| compound | symmetry | system | functional | remark | E<sub>f</sub> [eV per atom] | experiment |
|---|---|---|---|---|---|---|
| ZrNbN | P4/nmm | - | HSE06 | - | -1.23 | - |
| Ba<sub>6</sub>PtAg | Amm2 | - | HSE06 | - | -0.30 | - |
| Rb2Tl2S3 | C2/m | - | r2SCAN+rVV10 | - | -0.76 | - |
| Mg<sub>2</sub>NH | R-3m | - | vdW-DF3-opt1 | - | -0.68 | - |
| CsMnSe<sub>2</sub> | Immm | - | r2SCAN+rVV10 | - | -1.06 | - |
| K3AlF6 | Fm-3m | started as Fm-3m | PBEsol | - | -3.18 | K3AlF6 (I41/a): formation enthalpy = -795 kcal/mol, or -3.45 eV/atom (298 K) |
| CsErO<sub>2</sub> | P6<sub>3</sub>/mmc | - | r2SCAN+rVV10 | - | -3.01 | - |
| HfSn<sub>3</sub>Zr<sub>4</sub>C<sub>2</sub> | Fmmm | - | LDA | doubtful: it includes the strain energy of another functional's geometry | 0.07 | - |
| Cu5Ge | R32 | - | PBEsol | - | -0.03 | - |
| Ti<sub>2</sub>Mo<sub>2</sub>Ru | I4/mmm | - | HSE06 | - | -0.51 | - |
| TiTa2Mo3 | P4/mmm | - | r2SCAN | - | -0.12 | - |
| CaMgTi<sub>2</sub>O<sub>6</sub> | R3 | - | r2SCAN | - | -3.31 | - |
| HfCrRuAl | F-43m | - | r2SCAN | - | -0.57 | - |
| Nb<sub>2</sub>Ta<sub>2</sub>GeSi | P4mm | - | r2SCAN | - | -0.43 | - |
| monoclinic potassium lutetium tungstate | - | - | HSEsol | - | -2.63 | - |
| V<sub>2</sub>FeRh | P4/mmm | - | r2SCAN | - | -0.19 | - |